| crystal | space group | system | theory | result |
|---|---|---|---|---|
| LaSi2P6 | Cmc21, #36 | (010) surface | r2SCAN | surface energy 0.8 J/m² |
| CrSi4P4 | P1 | - | r2SCAN | calculated whole band gap of the insulating spin 1.65 eV |
| actinium manganese oxide AcMnO4 | I41/amd, #141 | - | r2SCAN+U | largest spin moment within a sphere 1.54 μB |
| Cs3Sr2SnBr9 | P-3m1 | - | r2SCAN+rVV10 | energy above hull 45 meV/atom; cohesive energy 3.48 eV/atom; density 3.84 g/cm³; formation energy with spin-orbit coupling -1.937 eV/atom |